Calculated properties

| crystal | space group | case | method | remark | result |
|---|---|---|---|---|---|
| ZnSc2S4 (zinc scandium sulfide) | Fd-3m | - | DFT (r2SCAN) | - | energy of formation -1.85 eV per atom |
| LuAsO4 | I41/amd | - | DFT-PBEsol | - | bulk modulus 147 GPa |
| Li4RhH4 (lithium rhodium hydride) | I4/m | - | r2SCAN+rVV10 | - | width of the clear window above the lowest plasmon 0.00 eV; width of the hyperbolic range of photon energy 0.69 eV; chroma C* 11; lightness L* 58; redness a* -3; yellowness b* 11 |
| ordered RbI0.25Cl0.75 | Pm-3m | - | PET-OMAD-S (machine-learned potential) | - | transverse speed of sound in a polycrystal 1.555 km/s; elastic Debye temperature 151.8 K |
| Ru5Rh | P-3m1 | -1.2% biaxial strain in the (0001) plane | PBE+SOC | - | density of states within about 0.4 eV of the Fermi level 0.935 states/eV per atom |
| NaVO3 (sodium vanadium oxide) | R-3 | - | DFT (r2SCAN) | - | highest vibration at Γ, without the longitudinal shift 850 cm⁻¹; strongest Raman line between 120 and 400 cm⁻¹ 276 cm⁻¹; scattering efficiency of the strongest Raman line between 120 and 400 cm⁻¹ 459.0 10⁻⁹ per cm and steradian; scattering efficiency of all the Raman lines between 120 and 400 cm⁻¹, longitudinal ones aside 1073.3 10⁻⁹ per cm and steradian; share of the strongest Raman line between 120 and 400 cm⁻¹ in the spectrum's area 14 % |
| BaAlGeH | P3m1 | -2.25% axial strain in the [0001] direction | DFT-PBEsol | doubtful | mean electronic relative permittivity 15.90; long-wavelength refractive index (mean over directions) 3.987 |
| scacchite (MnCl2) | R-3m | double counting: following, kelvin: 600 | PBEsol+DMFT at 600 K, paramagnetic | - | gap of the paramagnet by DMFT 5.4 eV; paramagnet's largest lasting local moment along one axis by DMFT 4.9 μB; largest instantaneous local moment along one axis by DMFT 4.88 μB |
| CaIn | Pm-3m | - | DFT (r2SCAN) | - | energy of formation -0.58 eV per atom |
| NaCd2Ga intermetallic | F-43m | - | MACE-MPA-0 (machine-learned potential) | - | energy of formation -0.05 eV per atom |
| K3Ta(O2)4 | I-42m | - | hybrid DFT (HSE06) | - | calculated least direct gap 5.67 eV |
| Cs3AgCoO4 (cesium silver cobalt oxide) | C2/m | - | DFT (r2SCAN) | - | net moment 0.00 μB per atom |
| HfIrGe (hafnium iridium germanide) | Pnma | element: Ge | r2SCAN, harmonic | - | root-mean-square displacement of Ge along one axis at 298 K by r2SCAN 0.069 Å |
| V3O5F | Pm | - | r2SCAN+U+rVV10 | - | net moment 0.44 μB per atom |
| NbMo2Al intermetallic | P4/mmm | - | DFT-PBEsol | - | elastic constant C13 147.2 GPa; elastic constant C33 383.4 GPa; elastic constant C44 67.18 GPa; Drude plasma energy (mean over directions) 4.825 eV; Drude plasma energy (in the basal plane) 3.571 eV; Drude plasma energy (along c) 6.657 eV |
| K4CdP2 | R-3m | - | DD-r2SCANH with spin-orbit coupling | - | calculated band gap 2.19 eV |
| Sc3InO (scandium indium oxide) | Pm-3m | - | DFT-PBEsol | - | rise of pressure for each kelvin at fixed volume and 300 K by PBEsol 3.56 MPa/K; absolute value of the change of pressure for each kelvin at fixed volume and 300 K by PBEsol 3.56 MPa/K |
| Li7N2Cl | R-3m | - | DD-r2SCANH | - | calculated band gap 3.39 eV |
| GaAlPSb | Pmm2 | - | TPSS | - | energy of formation -0.26 eV per atom |
| Sr2Pd2GeP | P-6m2 | - | r2SCAN+rVV10, from the optical spectrum | - | plasma energy of the free electrons 5.18 eV |
| MgCrO4 (magnesium chromium oxide) | Cmcm | - | DFT (r2SCAN) | - | Fröhlich coupling α of the electrons 3.90; binding of the electrons' large polaron 284.3 meV; Fröhlich coupling α of the holes 3.38; binding of the holes' large polaron 241.8 meV; mean energy of the longitudinal polar phonons 69 meV; electronic permittivity behind the polarons 3.49 |
| ZrIrSi3 (zirconium iridium silicide) | I4mm | at the lattice parameters of LaIrSi3 | DFT-PBEsol | - | density of states within about 0.2 eV of the Fermi level 0.466 states/eV per atom |
| AlSi2O5F | P1 | - | DFT (r2SCAN) | - | density 2.80 g/cm³; energy above competing phases 26 meV/atom; cohesive energy 6.31 eV/atom |
| 3C-SiC, doped with 10^18.05 cm⁻³ Al, grown at 1600 °C with anion share 1 | - | - | VASP (PBEsol with hybrid band edges) | - | log10 of the holes per cm³ 17.96; log10 of the compensating charge per cm³ 14.35; log10 of the solubility per cm³ 19.39; supersaturation -0.764 eV |